Simulation summary

Cu4Ge [I4/m, #87] was studied in r2SCAN, where its B_0 equals 148 GPa.
Hg2Be3S5 [R3m] was studied in PBEsol, where its minimum optical phonon frequency ω_min at the Γ point (imaginary modes negative) equals 25.07 1/cm.
Within r2SCAN+rVV10, a film of orthorhombic Cu2SnTe3(010) on orthorhombic Ca2Ge(011) (remark: this method failed a lab check: work of separation) is found to have a work of separation of 1.52 J m-2.
The (110) surface of GdO2 [C2/m] (ending in O over Gd, from the bulk band edges) was studied in HSE06, where its surface ionization potential (IP) equals 5.57 eV.